compound	space group	method	result
monoclinic IrPtSi2	P21/m	SevenNet-l3i5 (machine-learned potential)	unit cell volume 120.5 Å³; number of formula units Z 2; volume per atom 15.07 Å³
trigonal Bi3Mg6InAl2Te6	P31m	r2SCAN+rVV10	cell volume (18 atoms) 603.2 Å³
monoclinic aluminum molybdate (Al2Mo3O12)	P21/c	LDA	volume of the conventional unit cell (136 atoms) 1969 Å³
cubic BaCd3F8	Pm-3m	PBEsol	unit cell volume (Z = 1) 174.2 Å³; volume per atom 14.51 Å³